Simulation summary

[mBEEF] Rb2SrO2 in P-3m1: unit-cell volume (Z = 1) = 132.1 Å³
[GFN1-xTB (tight binding)] Al4P2AsSb in Cm: unit-cell volume (16 atoms) = 354.3 Å³
[PBEsol] NbW3 in Cmmm: unit-cell volume = 128.4 Å³, number of atoms in the cell = 8
[PET-OMAD-S (machine-learned potential)] VPd in Pmma: unit-cell volume (Z = 2) = 54.50 Å³, volume per atom = 13.63 Å³